Computed values

r2SCAN+rVV10 gives Lu(ClO₄)₃·3H₂O (space group P1̄) a density-of-states mass of conduction electrons of 0.63 mₑ, an effective density of states for electrons at T = 300 K of 1.3e+19 cm⁻³, a splitting between the lowest and second-lowest conduction bands of 0.27 eV, a DOS effective mass m*_DOS (holes) of 18 mₑ, an effective DOS Nv (T = 300 K) of 2e+21 cm⁻³ and a splitting of the top two valence bands of 0.00 eV.
r2SCAN+rVV10 gives TaYBa₂S₆ (space group Fm3̄m) a density-of-states mass of conduction electrons of 2.5 mₑ, an effective density of states for electrons at T = 300 K of 9.8e+19 cm⁻³, a splitting between the lowest and second-lowest conduction bands of 0.00 eV, an effective hole mass of 0.96 mₑ, a DOS effective mass m*_DOS (holes) of 2.8 mₑ and an effective DOS Nv (T = 300 K) of 1.2e+20 cm⁻³.